Na₂BiInO₄ (P2/m) by r²SCAN -> 5p-projected electron count per In site in the occupied bands 0.7, DOS-weighted average of E − E_VBM over occupied In 5p states -3.89 eV, 2p-projected electron count per O site in the occupied bands 5.1, DOS-weighted average of E − E_VBM over occupied O 2p states -2.85 eV
ZnAl₄S₇ (Pmn2₁) by r²SCAN+rVV10 -> m*_DOS (electrons) 0.94 m₀, Nc at 300 K 2.3e+19 cm^-3, energy separation between the two lowest conduction bands 0.20 eV, effective mass of holes 2.3 m₀, hole DOS mass mdh 3.9 m₀, Nv at 300 K 1.9e+20 cm^-3
C₁₀H₂₀Cl₃NbO₂ (P-1) by r²SCAN+rVV10 shifted to the HSE06 gap -> zero-frequency electronic refractive index 1.74, high-frequency relative permittivity 3.03, n at 589 nm 1.77, long-wavelength birefringence 0.063, birefringence at a wavelength of 589 nm 0.070, Abbe's number 31
lithium metatantalate (Pnma), substitutional carbon on the oxygen site (C_O), 8d site (0.2, 0.6, 0.71) by r²SCAN with HSE06 band edges -> (1-/2-) CTL above the VBM 3.10 eV, (1-/2-) CTL below the CBM 1.14 eV
CsScH₂As₂O₈ (P-1) by r²SCAN -> m*_DOS (electrons) 0.56 m₀, Nc at 300 K 1.1e+19 cm^-3, energy separation between the two lowest conduction bands 0.61 eV, effective mass of holes 31 m₀, hole DOS mass mdh 18 m₀, Nv at 300 K 2e+21 cm^-3
Ba₂PtSe (R-3m) by r²SCAN+rVV10 -> electric field gradient (EFG) Vzz at barium nuclei 0.68 ×10²¹ V/m², EFG asymmetry (Ba) 0.00, magnitude of CQ(Ba) 3.86 MHz, highest nuclear quadrupole resonance frequency of barium 1.93 MHz, electric field gradient (EFG) Vzz at selenium nuclei 1.59 ×10²¹ V/m², EFG asymmetry (Se) 0.00
TiRe₂S₄Se₂ (P3m1) by r²SCAN+D3(BJ) -> a 3.334 Å, lattice parameter c 18.70 Å, ρ_calc 6.517 g/cc, avg. NN distance rNN 2.439 Å, minimum first-shell coordination distance d_min of Se 2.524 Å, first-shell Se bond distance (max.) 2.528 Å
SrCd₂As₂ (P-3m1) by r²SCAN+rVV10 -> vibrational Helmholtz energy A_vib at 50 K 21 meV per atom, vibrational Helmholtz energy A_vib at 100 K 15 meV per atom, vibrational Helmholtz energy A_vib at 200 K -11 meV per atom, vibrational Helmholtz energy A_vib at 298 K -48 meV per atom, vibrational Helmholtz energy A_vib at 600 K -207 meV per atom, vibrational Helmholtz energy A_vib at 1000 K -478 meV per atom
mercury oxide (P3₂21), biaxially strained by +4.5% in the (11-20) plane by BLYP+D3(BJ) (remark: without LO-TO splitting) -> highest optical phonon frequency at Γ 568 cm⁻¹
Ag2In2Ga (C2/m) by r²SCAN -> mean atoms-in-molecules (AIM) charge on Ag -0.33 e, mean atoms-in-molecules (AIM) charge on In 0.29 e, mean atoms-in-molecules (AIM) charge on Ga 0.09 e
LaYFe₂Ge₄ (Pm) by r²SCAN (remark: metallic, and in good metals electrons carry most of the heat) -> Pugh's ratio B/G 2.01, longitudinal sound velocity vL 4.64 km/s, transverse sound velocity 2.54 km/s, average sound velocity 2.83 km/s, Debye characteristic temperature 315 K, κL,min 0.75 W/(m K)
silicon(IV) selenide (Cmc2₁) by r²SCAN+rVV10 -> mean atoms-in-molecules (AIM) charge on Si 2.17 e, mean atoms-in-molecules (AIM) charge on Se -1.08 e
MgGa2TiO6 (R3) by r²SCAN -> electric field gradient (EFG) Vzz at magnesium nuclei 0.74 ×10²¹ V/m², EFG asymmetry (Mg) 0.00, magnitude of CQ(Mg) 3.58 MHz, highest nuclear quadrupole resonance frequency of magnesium 1.07 MHz, electric field gradient (EFG) Vzz at titanium nuclei 2.60 ×10²¹ V/m², EFG asymmetry (Ti) 0.00
Cs₂Ac₂ZrSe₆ (C2/m), substitutional barium on the cesium site (Ba_Cs), in the growth regime where the defect forms most readily by r²SCAN+rVV10 with HSE06 band edges (remark: further charges may be stable) -> formation energy for EF in the middle of the band gap 0.41 eV
CdGa₄As₄S (R3m), hydrogen interstitial defect (Hᵢ), in the growth regime where the defect forms most readily by r²SCAN with HSE06 band edges -> defect formation energy of the +1 charge state for EF at the valence band edge 1.18 eV, defect formation energy of the -1 charge state for EF at the valence band edge 2.97 eV
Sr₄IrO₆ (R-3c), substitutional lead on the iridium site (Pb_Ir), site fraction 1/4 by BEEF-vdW (remark: doubtful: it includes the strain energy of another functional's geometry) -> energy of substitution -0.1 eV